DFT results

HfTaN2 [P-6m2, No. 187] by PET-OMAD-S (machine-learned potential) → cell volume V (4 atoms) 43.41 Å³
VO(OH) [Pnma, No. 62] by r²SCAN+U → cell volume V 140.6 Å³, number of formula units Z 4
AsPO5 [P2_12_12_1, No. 19] by r2SCAN → cell volume V 315.3 Å³, number of atoms in the cell 28
HgZn7Ta8O28 [C2, No. 5] by r²SCANh → cell volume V 1194 Å³, number of formula units Z 2
Tl3Pu2VS6 [C2/m, No. 12] by r2SCAN → cell volume V 603.6 Å³, number of atoms in the cell 24
La6Sn3I2Cl4 [P-3m1, No. 164] by r²SCAN+rVV10 → cell volume V (15 atoms) 507.2 Å³
Li2CaGeO4 [I-42m, No. 121] by PBE → cell volume V 182.8 Å³, number of atoms in the cell 16
HfNbC2 [R-3m, No. 166] by SevenNet-0 (machine-learned potential) → cell volume V (hexagonal axes) 143.3 Å³, number of atoms in the cell 12
Mo2WO9 [Cmmm, No. 65] by PBEsol → cell volume V 357.7 Å³, number of formula units Z 2
KZn(SO4)F [C2/c, No. 15] by r2SCAN → cell volume V 416.6 Å³, number of formula units Z 4, volume per atom 13.02 Å³
Sb2InSn [Cmmm] by HSE06 → cell volume V 225.9 Å³, number of formula units Z 2
GaAl2Bi3 [P3m1] by PBE → cell volume V (Z = 1) 199.6 Å³, volume per atom 33.27 Å³
Mg3CuNi2In3 [P-62m, No. 189] by r²SCAN+rVV10 → cell volume V (9 atoms) 150.8 Å³
rock-salt InP [Fm-3m] by PBEsol → cell volume V (Z = 4) 162.3 Å³
SrCaHf2O6 [Pmn2_1, No. 31] by r2SCAN (remark: doubtful) → cell volume V (20 atoms) 262.2 Å³, volume per atom 13.11 Å³
TiAuZn2 [P4/mmm, No. 123] by LDA → cell volume V (4 atoms) 59.21 Å³
LiCa3YMg3S8 [R-3m] by PBEsol → cell volume V (hexagonal axes) 949.9 Å³, number of formula units Z 3
TaNbC2 [P4/mmm, No. 123] by PBEsol → cell volume V 44.06 Å³, number of formula units Z 1, volume per atom 11.01 Å³
K2NaCrBr6 [P2_1/c, No. 14] by r²SCAN+U+rVV10 → cell volume V 578.4 Å³, number of formula units Z 2
MnCo8 [I4/mmm, No. 139] by MEAM (force field) → cell volume V 199.9 Å³, number of atoms in the cell 18
Ti3GeO8 [Cmmm] by PBE → cell volume V (24 atoms) 251.0 Å³, volume per atom 10.46 Å³
InSn [P6_3/mmc, No. 194] by MACE-MPA-0 (machine-learned potential) (remark: doubtful: it relaxed to a cell whose proportions differ from the given one's by over 8%) → cell volume V (Z = 2) 118.8 Å³
Y3C2 [C2/m] by HSE06 → cell volume V (10 atoms) 213.8 Å³
MgSiF6 [Fm-3m, No. 225] by SevenNet-0 (machine-learned potential) → cell volume V (32 atoms) 406.0 Å³, volume per atom 12.69 Å³
cubic perovskite SrHfO3 by r2SCAN → cell volume V (Z = 1) 69.21 Å³
ordered Hf0.5Ti0.5Si [Pmc2_1, No. 26] by PBEsol → cell volume V 125.6 Å³, number of atoms in the cell 8, volume per atom 15.69 Å³
SrPbBr [R-3m] by r2SCAN (remark: doubtful: it relaxed to a cell whose proportions differ from the given one's by over 8%) → cell volume V (hexagonal axes) 642.8 Å³, number of formula units Z 6, volume per atom 35.71 Å³
(NO)(PF6) [P1, No. 1] by r²SCAN+rVV10 → cell volume V (9 atoms) 102.1 Å³
Eu2MgZnAl6 [C222, No. 21] by PET-OMat-S (machine-learned potential) → cell volume V 433.5 Å³, number of atoms in the cell 20
Sn7Si5 [Cm, No. 8] by r2SCAN → cell volume V (Z = 2) 678.5 Å³
ScPd2Cu [I4/mmm, No. 139] by r²SCAN+SOC → cell volume V (8 atoms) 121.2 Å³, volume per atom 15.15 Å³
YNi4GaAl2 [R-3m, No. 166] by PBEsol → cell volume V (hexagonal axes, 24 atoms) 338.5 Å³